First-principles data

Q: What does PBEsol give for AlAg3 (Pm-3m, cubic)?
A: The volume of the conventional unit cell is 64.92 Å³ and the number of atoms in the cell is 4.

Task: estimate the PBEsol result for FrYO2 (P6_3/mmc, hexagonal).
Answer: volume of the conventional unit cell 149.2 Å³, number of atoms in the cell 8 and volume per atom 18.65 Å³

Q: What does r2SCAN give for Na2BaMg(PO4)2 (P-3)?
A: The volume of the conventional unit cell (Z = 1) is 169.4 Å³.

Q: What does PBEsol give for Mn2CoFe3 (P-3m1, trigonal)?
A: The volume of the conventional unit cell is 64.60 Å³ and the number of formula units Z is 1.

Q: What does PET-OMat-S (machine-learned potential) give for Ta3Ni (Pm-3n, cubic)?
A: The volume of the conventional unit cell is 131.6 Å³, the number of formula units Z is 2 and the volume per atom is 16.45 Å³.

Q: What does PBEsol give for SnPbSi4Ge6 (P1, triclinic)?
A: The volume of the conventional unit cell is 286.6 Å³ and the number of formula units Z is 1.

Q: What does r2SCAN give for Ba3MgAu5 (P6_3/mcm, hexagonal)?
A: The volume of the conventional unit cell is 513.5 Å³, the number of formula units Z is 2 and the volume per atom is 28.53 Å³.

Task: estimate the r2SCAN result for CdTeI (C2/m).
Answer: volume of the conventional unit cell (12 atoms) 468.2 Å³

Q: What does r2SCAN give for PtNi3Si4 (Pm)?
A: The volume of the conventional unit cell (16 atoms) is 203.9 Å³.

Q: What does BLYP give for RuCu (P-6m2, hexagonal)?
A: The volume of the conventional unit cell (2 atoms) is 27.69 Å³.

Task: estimate the LDA result for VPt2Ga (Fm-3m).
Answer: volume of the conventional unit cell (Z = 4) 228.2 Å³ and volume per atom 14.26 Å³

Q: What does r2SCAN give for MgRh2Ge (Fm-3m)?
A: The volume of the conventional unit cell (16 atoms) is 221.6 Å³.

Q: What does MEAM (force field) give for B19 VPt (Pmma, orthorhombic)?
A: The volume of the conventional unit cell (4 atoms) is 56.16 Å³.

Q: What does PBE give for 4H-Ge (P6_3/mmc, hexagonal)?
A: The volume of the conventional unit cell (8 atoms) is 191.6 Å³.

Q: What does r2SCAN give for FeZn2 (Cmcm, orthorhombic)?
A: The volume of the conventional unit cell (Z = 4) is 157.0 Å³.

Task: estimate the OFR2 result for HfIr5Cd4 (P4/mmm, tetragonal).
Answer: volume of the conventional unit cell 164.6 Å³ and number of formula units Z 1